DFT results

* Co2AsS3 (space group P21, no. 4): r2SCAN meta-GGA heat of formation -0.44 eV/atom
* PbBr4 (space group C2/m): r2SCAN meta-GGA heat of formation -0.60 eV/atom
* AgYB4S8 (space group C2, no. 5): r2SCAN meta-GGA heat of formation -0.73 eV/atom
* ZnPt2Co (space group P4/mmm, no. 123): r2SCAN meta-GGA heat of formation -0.35 eV/atom